Calculated properties

Calculations on Mo₃S₄Se₂ (space group P3m1, no. 156) with HSE06 yield a high-frequency dielectric constant of 11.3, a real part of the refractive index of 3.36, a double refraction of 1.544, a below-gap reflectance of 0.293 and an αel of 32.4 Å³ per formula unit. With r2SCAN+rVV10, we obtain for antimony(III) phosphate (space group Pnma, no. 62) a formation energy per atom of -2.06 eV/atom.